DFT-r2SCAN gives K1 O3 Os1 [No. 65] a total spin moment of 0.00 μB/formula unit. r2SCAN+rVV10 predicts that BeTe (beryllium telluride) [No. 58] has a net magnetic moment of 0.00 μB/formula unit. DFT (LDA) predicts that MnFe2Si3 [Cmmm] has a net moment per formula unit of 3.86 μB. r2SCAN+rVV10 predicts that C17H50Br [No. 1] (remark: the magnetic order is undecided) has a total magnetization of 0.43 μB per formula unit. DFT-PBEsol gives filled skutterudite LaFe4Sb12 (remark: other calculations of this phase find no net moment) a total spin moment of 0.87 μB per formula unit. DFT-r2SCAN gives Ca2 O6 Sr1 W1 [No. 4] a net magnetic moment of 0.00 μB/formula unit. r2SCAN+rVV10 predicts that As5 B1 Be2 Si2 [No. 122] has a magnetic moment of 0.00 μB per formula unit. DFT-r2SCAN predicts that Cr1 F5 O1 V1 [No. 1] (remark: another spin order may be lower) has a net magnetic moment of 1.34 μB per formula unit. rev-vdW-DF2 predicts that VSe2 [P-3m1] (remark: not the ground state) has a magnetic moment per formula unit of 0.26 μB. DFT-HSE06 predicts that Ga1 O4 Ru1 [No. 113] has a total magnetic moment per formula unit of 0.00 μB. DFT-r2SCAN gives Ag1 As1 S3 Sr1 [No. 198] a magnetic moment of 0.00 μB/formula unit. DFT-r2SCAN predicts that Ni13 Pt3 Sc6 Si7 [No. 160] (remark: the magnetic order is undecided) has a total spin moment of 0.81 μB/formula unit. DFT-PBEsol gives LuY2Fe9 [R-3m] (remark: another spin order may be lower) a net magnetic moment of 14.47 μB/formula unit. DFT-r2SCAN predicts that Hf1 N3 Ti1 Zr1 [No. 151] (remark: the magnetic order is undecided) has a net magnetic moment of 0.00 μB per formula unit. DFT-PBEsol gives ScFe [Pm-3m] a total magnetic moment per formula unit of 0.73 μB. DFT-HSE06 gives Tl4Sr5O7 [C2/m] a total magnetic moment of 0.00 μB per formula unit.